monoclinic Ba$_4$SrIr [C2/m, no. 12] by r²SCAN -> main component V$_{zz}$ of the EFG tensor at Sr -1.89 ×10²¹ V/m², η$_Q$(Sr) 0.07, abs(C$_Q$) for Sr 13.9 MHz, highest Sr NQR frequency 2.32 MHz